Computed values

Within DFT-r2SCAN, Er2Al3Si2 [C2/m] is found to have a resistivity times mean free path along worst axis of 22.1 ×10⁻¹⁶ Ω m².
ZnGeAsP [R3m] (at 300 K) was studied in DFT-r2SCAN, where its frequency below which heat is carried (50%) equals 55 cm-1 and its frequency below which heat is carried (90%) equals 106 cm-1.
PtCuIn4 [P4/mmm] was studied in DFT-r2SCAN, where its electrons per atom (filled shells, In 5p) equals 2.0 and its band centre from the Fermi level (filled shells, In 5p) equals -3.45 eV.
Within r²SCAN, for the best-conducting or the mean polarisation, Fe8Al3 [R-3m] (remark: above a zero of ε1 at 5.37 eV that is too damped to count) is found to have an energy of the lowest plasmon for the best-conducting or the mean polarisation of 17.10 eV.
Li on Ca's site in SrCa3Ge2 [Pmc21] (site 2b at 0.5 0.18 0.67) was studied in r²SCAN with HSE06 band edges, where its transition level above valence band (0/-1) equals 0.01 eV and its transition level below conduction band (0/-1) equals 0.81 eV.
tetragonal CsY(BH4)4 [I4_1/a, No. 88] was studied in DFT-r2SCAN, where its mean Bader charge (Cs) equals 0.91 e, its mean Bader charge (Y) equals 2.11 e, its mean Bader charge (B) equals 1.77 e and its mean Bader charge (H) equals -0.63 e.
Within DFT-r2SCAN, monoclinic Hf6C3O2N [C2/m, No. 12] is found to have an electrons per atom (filled shells, Hf 5d) of 2.6, a band centre from the Fermi level (filled shells, Hf 5d) of -4.37 eV, an electrons per atom (filled shells, C 2p) of 3.4, a band centre from the Fermi level (filled shells, C 2p) of -4.21 eV, an electrons per atom (filled shells, O 2p) of 4.9 and a band centre from the Fermi level (filled shells, O 2p) of -7.07 eV.
monoclinic Sc6AlGaSi4 [C2/m, No. 12] ((001) plane strained biaxially by +0.8%) was studied in PET-OMAD-S (machine-learned potential), where its lowest optical phonon at the zone centre (negative if imaginary) equals 95.58 cm⁻¹.
An O vacancy defect (Vac_O) in orthorhombic Sc(TeO3)F [Pnna, No. 52] (lattice site 8e (0.06, 0.55, 0.59), growth environment where the defect forms most readily) was studied in r²SCAN with HSE06 band edges, where its formation energy with Fermi level at valence band top (charge +2) equals -1.98 eV, its formation energy with Fermi level at valence band top (charge +1) equals 0.36 eV, its formation energy with Fermi level at valence band top (charge 0) equals 2.46 eV, its formation energy with Fermi level at valence band top (charge -1) equals 5.98 eV and its formation energy with Fermi level at valence band top (charge -2) equals 8.96 eV.
Within r²SCAN+rVV10, triclinic C10H8N2O [P-1, No. 2] is found to have an energy above hull of 287 meV/atom, a cohesive energy of 5.16 eV/atom and a density of 1.39 g/cm³.
Within r²SCAN shifted to the HSE06 gap, Cs4LiPu3O12 [Fmm2] is found to have a calculated onset above band gap of 0.02 eV, an onset of direct absorption at 10 per μm of 2.51 eV, a direct absorption at 589 nm of 0.00 per μm and an efficiency of an ideal solar cell 0.5 μm thick by direct absorption of 15.0 %.
Within DFT-r2SCAN, cubic bismuth orthosilicate (Bi4Si3O12) [I-43d, No. 220] (remark: signs depend on the cell's orientation) is found to have an electrons' part of the Pockels coefficient (r41) of -0.34 pm/V.